Simulation summary

Compound, Symmetry, Functional, Result
Sr2VS4, Pnn2, r²SCAN+rVV10, single-crystal elastic constant C44 15.8 GPa; single-crystal elastic constant C55 15.1 GPa; single-crystal elastic constant C66 23.7 GPa
B4 Mo2 Nb1 V1, "Amm2, orthorhombic", r²SCAN, single-crystal elastic constant C44 224 GPa; single-crystal elastic constant C55 202 GPa; single-crystal elastic constant C66 255 GPa
BaCl₂·H₂O, "Pnma, orthorhombic", r²SCAN, single-crystal elastic constant C44 0.4 GPa; single-crystal elastic constant C55 9.7 GPa; single-crystal elastic constant C66 12.8 GPa
C₁₂H₁₄CdCl₂N₂, "P2₁/c, monoclinic", r²SCAN+rVV10, single-crystal elastic constant C46 4.1 GPa
YSc2GaN, P4/mmm, r²SCAN, single-crystal elastic constant C11 228 GPa; single-crystal elastic constant C12 60.9 GPa; single-crystal elastic constant C13 41.2 GPa; single-crystal elastic constant C33 237 GPa; single-crystal elastic constant C44 71.6 GPa; single-crystal elastic constant C66 94.8 GPa
Co1 Ir2, "P-3m1, trigonal", r²SCAN, single-crystal elastic constant C11 622 GPa; single-crystal elastic constant C12 195 GPa; single-crystal elastic constant C13 151 GPa; single-crystal elastic constant C33 580 GPa; single-crystal elastic constant C44 140 GPa; single-crystal elastic constant C14 -45.3 GPa
Al5 La1 Ru2, "Immm, orthorhombic", r²SCAN, single-crystal elastic constant C11 125 GPa; single-crystal elastic constant C12 87.0 GPa; single-crystal elastic constant C13 53.9 GPa; single-crystal elastic constant C22 170 GPa; single-crystal elastic constant C23 87.0 GPa; single-crystal elastic constant C33 118 GPa
RhF4, Fdd2, r²SCAN, single-crystal elastic constant C44 23.9 GPa; single-crystal elastic constant C55 17.9 GPa; single-crystal elastic constant C66 45.5 GPa
Sr2RuGa2, C2/m, r²SCAN, single-crystal elastic constant C44 24.5 GPa; single-crystal elastic constant C55 18.2 GPa; single-crystal elastic constant C66 26.0 GPa; single-crystal elastic constant C15 -3.3 GPa; single-crystal elastic constant C25 4.1 GPa; single-crystal elastic constant C35 -0.2 GPa
Ni5 O8, "C2/m, monoclinic", r²SCAN+U, single-crystal elastic constant C11 228 GPa; single-crystal elastic constant C12 98.6 GPa; single-crystal elastic constant C13 120 GPa; single-crystal elastic constant C22 378 GPa; single-crystal elastic constant C23 125 GPa; single-crystal elastic constant C33 335 GPa
O7 P2 Sc1, "P2₁, monoclinic", r²SCAN, single-crystal elastic constant C46 -11.7 GPa
Np1 Rb3 Se6 Sr2, "C2/m, monoclinic", r²SCAN+rVV10, single-crystal elastic constant C44 20.5 GPa; single-crystal elastic constant C55 21.0 GPa; single-crystal elastic constant C66 19.6 GPa; single-crystal elastic constant C15 -7.1 GPa; single-crystal elastic constant C25 8.1 GPa; single-crystal elastic constant C35 0.8 GPa
Al2 La3 Ni4, "C2/m, monoclinic", r²SCAN, single-crystal elastic constant C44 35.5 GPa; single-crystal elastic constant C55 25.1 GPa; single-crystal elastic constant C66 12.3 GPa; single-crystal elastic constant C15 -9.6 GPa; single-crystal elastic constant C25 -10.0 GPa; single-crystal elastic constant C35 13.6 GPa
Fe2 Pt2 Rh1, "C2/m, monoclinic", r²SCAN, single-crystal elastic constant C44 95.1 GPa; single-crystal elastic constant C55 59.6 GPa; single-crystal elastic constant C66 122 GPa; single-crystal elastic constant C15 30.1 GPa; single-crystal elastic constant C25 -22.7 GPa; single-crystal elastic constant C35 -23.5 GPa
Na3FeS3, P21/c, r²SCAN, single-crystal elastic constant C44 15.2 GPa; single-crystal elastic constant C55 16.6 GPa; single-crystal elastic constant C66 10.2 GPa; single-crystal elastic constant C15 -0.1 GPa; single-crystal elastic constant C25 6.0 GPa; single-crystal elastic constant C35 1.8 GPa
La5 P1 Se4, "I4/mmm, tetragonal", r²SCAN+rVV10, single-crystal elastic constant C11 127 GPa; single-crystal elastic constant C12 79.6 GPa; single-crystal elastic constant C13 23.1 GPa; single-crystal elastic constant C33 182 GPa; single-crystal elastic constant C44 22.0 GPa; single-crystal elastic constant C66 83.5 GPa
Fe5 Sn1, "P-3m1, trigonal", r²SCAN, single-crystal elastic constant C11 268 GPa; single-crystal elastic constant C12 116 GPa; single-crystal elastic constant C13 71.1 GPa; single-crystal elastic constant C33 276 GPa; single-crystal elastic constant C44 51.9 GPa; single-crystal elastic constant C14 -43.2 GPa
O9 P2 Te2, "Cc, monoclinic", r²SCAN, single-crystal elastic constant C46 6.6 GPa
Ba1 Zn1, "Cmcm, orthorhombic", r²SCAN, single-crystal elastic constant C11 34.8 GPa; single-crystal elastic constant C12 13.4 GPa; single-crystal elastic constant C13 18.6 GPa; single-crystal elastic constant C22 30.3 GPa; single-crystal elastic constant C23 19.3 GPa; single-crystal elastic constant C33 30.3 GPa
BaAu2In2, I4/mmm, r²SCAN, single-crystal elastic constant C11 85.4 GPa; single-crystal elastic constant C12 40.3 GPa; single-crystal elastic constant C13 53.7 GPa; single-crystal elastic constant C33 82.5 GPa; single-crystal elastic constant C44 28.5 GPa; single-crystal elastic constant C66 15.2 GPa
Co1 Ge1 V1, "Pnma, orthorhombic", r²SCAN, single-crystal elastic constant C11 248 GPa; single-crystal elastic constant C12 113 GPa; single-crystal elastic constant C13 91.9 GPa; single-crystal elastic constant C22 265 GPa; single-crystal elastic constant C23 113 GPa; single-crystal elastic constant C33 324 GPa
Co4 Fe3 Si1, "I4/mmm, tetragonal", r²SCAN, single-crystal elastic constant C11 391 GPa; single-crystal elastic constant C12 82.9 GPa; single-crystal elastic constant C13 152 GPa; single-crystal elastic constant C33 325 GPa; single-crystal elastic constant C44 156 GPa; single-crystal elastic constant C66 82.3 GPa
B3 Ba3 Ga1 O9, "R-3, rhombohedral", r²SCAN, single-crystal elastic constant C15 11.8 GPa
O6 Te1 Zn3, "R3, rhombohedral", r²SCAN, single-crystal elastic constant C11 290 GPa; single-crystal elastic constant C12 159 GPa; single-crystal elastic constant C13 103 GPa; single-crystal elastic constant C33 241 GPa; single-crystal elastic constant C44 38.5 GPa; single-crystal elastic constant C14 17.5 GPa
Sc2MgC, R-3m, r²SCAN, single-crystal elastic constant C11 170 GPa; single-crystal elastic constant C12 42.9 GPa; single-crystal elastic constant C13 15.9 GPa; single-crystal elastic constant C33 130 GPa; single-crystal elastic constant C44 26.5 GPa; single-crystal elastic constant C14 10.8 GPa
La2PtO4, Cmce, r²SCAN, single-crystal elastic constant C44 80.9 GPa; single-crystal elastic constant C55 9.4 GPa; single-crystal elastic constant C66 4.1 GPa
PtGeO4, C2/m, r²SCAN+rVV10, single-crystal elastic constant C44 115 GPa; single-crystal elastic constant C55 88.7 GPa; single-crystal elastic constant C66 62.6 GPa; single-crystal elastic constant C15 -45.8 GPa; single-crystal elastic constant C25 -37.7 GPa; single-crystal elastic constant C35 -130 GPa
scheelite CaWO₄, -, r²SCAN, single-crystal elastic constant C16 -18.5 GPa
In2 Pd3 Zn1 Zr3, "Amm2, orthorhombic", r²SCAN, single-crystal elastic constant C11 169 GPa; single-crystal elastic constant C12 99.8 GPa; single-crystal elastic constant C13 107 GPa; single-crystal elastic constant C22 211 GPa; single-crystal elastic constant C23 101 GPa; single-crystal elastic constant C33 215 GPa
nevskite (BiSe), P-3m1, r²SCAN+rVV10, single-crystal elastic constant C11 79.7 GPa; single-crystal elastic constant C12 29.8 GPa; single-crystal elastic constant C13 24.1 GPa; single-crystal elastic constant C33 35.8 GPa; single-crystal elastic constant C44 21.4 GPa; single-crystal elastic constant C14 11.6 GPa
Y2AgP2O, C2/m, r²SCAN, single-crystal elastic constant C46 -25.6 GPa
huntite-type TbFe₃(BO₃)₄, -, r²SCAN+U, single-crystal elastic constant C11 342 GPa; single-crystal elastic constant C12 188 GPa; single-crystal elastic constant C13 111 GPa; single-crystal elastic constant C33 219 GPa; single-crystal elastic constant C44 50.1 GPa; single-crystal elastic constant C14 29.2 GPa